{"compound": "PdAgZnIn", "space_group": "F-43m", "system": "Ni substituting for Zn, 1 in 8", "method": "r2SCAN", "remark": "doubtful", "energy of substitution [eV]": 0.59}
{"compound": "CaZnIn5", "space_group": "P4/mmm", "system": "Na_{Ca}, substituted fraction x = 1/4", "method": "PBEsol", "energy of substitution [eV]": 1.20}
{"compound": "Al2S2ClBr", "space_group": "Cm", "system": "N_{S} (site 2 of 2), substituted fraction x = 1/12", "method": "r2SCAN+D3(BJ)", "remark": "doubtful", "energy of substitution [eV]": 2.38}
{"compound": "TaMo3Se8", "space_group": "P-6m2", "system": "Br_{Se} (site 4 of 4), substituted fraction x = 1/24", "method": "r2SCAN+D3(BJ)", "energy of substitution [eV]": 1.00}
{"compound": "TiNi2Sn", "space_group": "Fm-3m", "system": "Si_{Sn}, substituted fraction x = 1/8", "method": "PBEsol", "energy of substitution [eV]": -1.03}
{"compound": "Y2CuO4", "space_group": "Cmce", "system": "Zr_{Y}, substituted fraction x = 1/8", "method": "PBEsol", "energy of substitution [eV]": -0.96}